DFT results

r²SCAN+U predicts that triclinic Fe3O24P6SnV2 (space group #1) has a total DOS at the Fermi energy calculated with SOC of 0.25 per eV per atom.